First-principles data

crystal; symmetry; theory; magnetic anisotropy field H_K [T]; hardness parameter κ; BH_max limit [kJ/m³]; spin magnetization μ₀M [T]
FeNi2Pt; I-4m2; r2SCAN + SOC; 5.5; 1.52; 279; 1.18